1. trigonal Cs2CmF6 (space group #164): r²SCAN electron effective mass for density of states calculations 20 mₑ, effective conduction band density of states (300 K) 2.2e+21 cm⁻³, spin splitting between the conduction band edges 2.63 eV, hole effective mass 34 mₑ, hole DOS effective mass 25 mₑ, N_v at 300 K 3.1e+21 cm⁻³
2. rhombohedral FrBiS2 (space group #166): r2SCAN+rVV10 electron effective mass for density of states calculations 0.34 mₑ, effective conduction band density of states (300 K) 4.9e+18 cm⁻³, ΔE to next CB 1.46 eV, hole effective mass 0.98 mₑ, hole DOS effective mass 4.2 mₑ, N_v at 300 K 2.2e+20 cm⁻³